DFT results

1. GaAgTeSe (space group Cc, monoclinic), nickel incorporated on the gallium sublattice: r2SCAN+rVV10 with HSE06 band edges zero-phonon energy for electron capture at a centre of charge 0 0.81 eV, reorganisation energy λ for electron capture by a centre of charge 0 0.14 eV, mean phonon energy ħω for electron capture at q = 0 17 meV, lower bound to the Huang-Rhys S factor for electron capture at a centre in charge state 0 8.0, classical CC-diagram barrier to nonradiative electron trapping by a defect of charge 0 0.82 eV, Eem (radiative e⁻ capture, initial charge 0) 0.67 eV
2. zinc-blende gallium monoarsenide (space group F-43m, cubic), arsenic antisite on the gallium site: DD-RSH-CAM zero-phonon energy for hole capture at a centre of charge 0 0.91 eV, reorganization energy for hole capture by the q = 0 defect 0.19 eV, average phonon energy for hole capture in charge state 0 26 meV, lower-bound Huang-Rhys factor for capture of a hole by the defect with charge 0 7.4, classical activation barrier to radiationless hole capture at a centre of charge 0 0.69 eV, peak photon energy emitted if hole capture by the 0 charge state is radiative 0.72 eV
3. wurtzite aluminium nitride (space group P6_3mc, hexagonal), carbon incorporated on the aluminum sublattice: r2SCAN with HSE06 band edges zero-phonon energy for hole capture at a centre of charge 0 3.89 eV, reorganization energy for hole capture by the q = 0 defect 1.27 eV, average phonon energy for hole capture in charge state 0 72 meV, lower-bound Huang-Rhys factor for capture of a hole by the defect with charge 0 17.6, classical activation barrier to radiationless hole capture at a centre of charge 0 1.35 eV, peak photon energy emitted if hole capture by the 0 charge state is radiative 2.62 eV
4. ZrSi2O6 (space group C2/c, monoclinic), cobalt incorporated on the zirconium sublattice: r2SCAN with HSE06 band edges (remark: further charges may be stable) zero-phonon energy for hole capture at a centre of charge -2 3.93 eV, reorganization energy for hole capture by the q = -2 defect 0.91 eV, average phonon energy for hole capture in charge state -2 92 meV, lower-bound Huang-Rhys factor for capture of a hole by the defect with charge -2 9.9, classical activation barrier to radiationless hole capture at a centre of charge -2 2.50 eV, peak photon energy emitted if hole capture by the -2 charge state is radiative 3.02 eV
5. TiTlLi3S4 (space group P-43m, cubic), sulfur-site vacancy: r2SCAN+rVV10 with HSE06 band edges (remark: further charges may be stable) zero-phonon energy for hole capture at a centre of charge 0 2.61 eV, reorganization energy for hole capture by the q = 0 defect 0.39 eV, average phonon energy for hole capture in charge state 0 31 meV, lower-bound Huang-Rhys factor for capture of a hole by the defect with charge 0 12.3, classical activation barrier to radiationless hole capture at a centre of charge 0 3.21 eV, peak photon energy emitted if hole capture by the 0 charge state is radiative 2.22 eV
6. ordered Al2CSe0.5S0.5 (space group I-4, tetragonal), aluminum-site vacancy: r2SCAN with HSE06 band edges zero-phonon energy for electron capture at a centre of charge +2 1.38 eV, reorganisation energy λ for electron capture by a centre of charge +2 0.48 eV, mean phonon energy ħω for electron capture at q = +2 46 meV, lower bound to the Huang-Rhys S factor for electron capture at a centre in charge state +2 10.4, classical CC-diagram barrier to nonradiative electron trapping by a defect of charge +2 0.43 eV, Eem (radiative e⁻ capture, initial charge +2) 0.90 eV
7. BiScO3 (bismuth scandium oxide) (space group R3c, rhombohedral), lead incorporated on the bismuth sublattice: r2SCAN with HSE06 band edges zero-phonon energy for electron capture at a centre of charge 0 3.27 eV, reorganisation energy λ for electron capture by a centre of charge 0 0.87 eV, mean phonon energy ħω for electron capture at q = 0 52 meV, lower bound to the Huang-Rhys S factor for electron capture at a centre in charge state 0 16.7, classical CC-diagram barrier to nonradiative electron trapping by a defect of charge 0 1.64 eV, Eem (radiative e⁻ capture, initial charge 0) 2.40 eV
8. MgSrSbF (space group P4/nmm, tetragonal), neodymium incorporated on the strontium sublattice: r2SCAN with HSE06 band edges (remark: further charges may be stable) zero-phonon energy for hole capture at a centre of charge 0 1.38 eV, reorganization energy for hole capture by the q = 0 defect 0.34 eV, average phonon energy for hole capture in charge state 0 27 meV, lower-bound Huang-Rhys factor for capture of a hole by the defect with charge 0 12.4, classical activation barrier to radiationless hole capture at a centre of charge 0 0.80 eV, peak photon energy emitted if hole capture by the 0 charge state is radiative 1.04 eV